r2SCAN+rVV10 run on Be2V2O7 (No. 2) finished: calculated band gap = 2.24 eV
r2SCAN+U run on BaSrCu3AmO7 (No. 25) finished: calculated band gap = 0.00 eV